DFT results

## LaScZn10 (Pmmm)
r2SCAN results
position of the reflectivity dip: 540 nm
reflectance at the local minimum of the reflection spectrum: 56 %